Calculated properties

r2SCAN+rVV10 with HSE06 band edges run on CuI(100) [F-43m]/BaSnO3(100) [Pm-3m] heterojunction, fit 2 finished: valence offset (film less substrate) = 1.53 eV, conduction offset (film less substrate) = 1.50 eV
r²SCAN run on Pb5HfTi4O15 (Cm) finished: mean Bader charge (Pb) = 1.42 e, mean Bader charge (Hf) = 2.65 e, mean Bader charge (Ti) = 2.30 e, mean Bader charge (O) = -1.26 e